a-Sn0.64W0.2Al0.16Ox; r²SCAN+rVV10 (remark: a learned potential made the glass); average Born effective charge of Al 3.17 e; average Born effective charge of O -1.99 e; average Born effective charge of Sn 4.21 e; average Born effective charge of W 5.31 e
CaYIrRh3 in R3m, rhombohedral; r²SCAN; mean atomic volume 18 Å3/atom
EuZrSe3 in Pnma; r²SCAN; Eu 5d partial density of states at the Fermi level per eV per Eu atom 0.019; Eu 4f partial density of states at the Fermi level per eV per Eu atom 2.01; Zr 4d partial density of states at the Fermi level per eV per Zr atom 0.055; Se 4p partial density of states at the Fermi level per eV per Se atom 0.017
monopotassium phosphate in P-1, triclinic, valence-band holes; HSE06 + SOC (remark: The holes are so heavy that they may hop rather than move in bands, which the calculation assumes); thermoelectric power at 900 K and a carrier density of 1e+18 cm⁻³ 803 uV/K; thermoelectric power at 900 K and a carrier density of 1e+19 cm⁻³ 605 uV/K; thermoelectric power at 900 K and a carrier density of 1e+20 cm⁻³ 406 uV/K; thermoelectric power at 900 K and a carrier density of 1e+21 cm⁻³ 206 uV/K
Zr2Mn2Sn in Cmmm, orthorhombic; r²SCAN; zz component of the Zr electric-field-gradient tensor in its principal axis system -5.54 ×10²¹ V/m²; electric field gradient asymmetry η at the zirconium nucleus 0.65; abs(CQ) for Zr 23.6 MHz; highest ν_NQR(Zr) 6.60 MHz; zz component of the Mn electric-field-gradient tensor in its principal axis system -2.33 ×10²¹ V/m²; electric field gradient asymmetry η at the manganese nucleus 0.75
cubic YB6(110) deposited on cubic PbTiO3(100); r²SCAN+rVV10 (remark: this method failed a lab check: work of separation); ideal work of separation (W_sep) 2.19 J m⁻²
Ag2ZnScF7 in Imm2, electrons; HSE06 + SOC; thermoelectric power at 600 K and a carrier density of 1e+18 cm⁻³ -515 uV/K; thermoelectric power at 600 K and a carrier density of 1e+19 cm⁻³ -319 uV/K; thermoelectric power at 600 K and a carrier density of 1e+20 cm⁻³ -140 uV/K
FeSn3(PO4)6 in R3; r²SCAN+U; 3p orbital population per P atom (occupied states) 1.0; occupied P 3p band centre relative to the VBM -4.83 eV; 2p orbital population per O atom (occupied states) 5.0; occupied O 2p band centre relative to the VBM -2.62 eV
Co3Pd3Pt2 in Cmmm, orthorhombic; r²SCAN; average volume of cobalt atoms by Bader partitioning 10.5 Å3; average volume of palladium atoms by Bader partitioning 14.7 Å3; average volume of platinum atoms by Bader partitioning 17.4 Å3
PbSc2S4 in Pnma, orthorhombic; r²SCAN+rVV10; net spin moment 0.0 Bohr magnetons per atom
FeCo4Pt in P6/mmm, hexagonal; r²SCAN; mean atomic volume 12 Å3/atom
YAcCr2O8 in F222; r²SCAN+U; effective hole mass parallel to a 2.5 m₀
Hf3RuOs2 in P-3m1; r²SCAN; minimum over directions of the r2SCAN phonon-limited resistivity ρ at 300 K 4.43 μΩ-cm; resistivity ratio of the least conductive to the most conductive direction at the r2SCAN level 1.00; electrical resistivity due to phonon scattering at 77 K, calculated with Ziman's formula and the r2SCAN functional 0.63 μΩ-cm; r2SCAN phonon-limited TCR at 300 K 0.365 % per K; electron momentum relaxation time at 300 K (Drude model) 64.9 fs; ħω_p (r²SCAN) 4.12 eV
BaPtSb in P213, cubic; r²SCAN; heat of formation -1.1 eV atom⁻¹
Mg3Nb6O11 in P-3m1, trigonal; r²SCAN + SOC (remark: The undoped crystal's own electrons and holes change the coefficient by 10 μV/K or more up to 10¹⁹ per cm³ at 600 K and up to 10²⁰ at 900 K, and the second set's often at heavier doping and lower temperature too. Those values, of which some even have their sign reversed, hang on the gap, and on giving electrons and holes the same relaxation time. r2SCAN usually makes a gap too narrow. HSE06 gives these bands a gap of 1.20 eV); intrinsic a-axis thermopower at 300 K -98 uV/K; intrinsic a-axis thermopower at 600 K 1 uV/K; intrinsic a-axis thermopower at 900 K 28 uV/K; intrinsic c-axis thermopower at 300 K -515 uV/K; intrinsic c-axis thermopower at 600 K -371 uV/K; intrinsic c-axis thermopower at 900 K -283 uV/K
Rb2K2CdSb2 in R-3m, rhombohedral; r²SCAN+rVV10; theoretical minimum direct energy gap 1.09 eV; theoretical band gap with SOC 0.94 eV